{"formula": "Zr4TiIn5", "sg": "P4/mmm", "xc": "DFT-PBEsol", "cell volume [Å³]": 207.0, "number of formula units Z": 1, "volume per atom [Å³]": 20.70}
{"formula": "orthorhombic GeSe", "xc": "rev-vdW-DF2", "volume of the conventional unit cell (Z = 4) [Å³]": 194.8}
{"formula": "Li₄Ba₆Sr₆Ag₂Sc₆Hf₃O₂₄Te₆", "sg": "Immm", "xc": "DFT-r2SCAN", "volume of the unit cell (114 atoms) [Å³]": 1972}
{"formula": "RbYAl₈", "sg": "C2/m", "xc": "DFT (LDA)", "conventional cell volume (Z = 2) [Å³]": 414.9}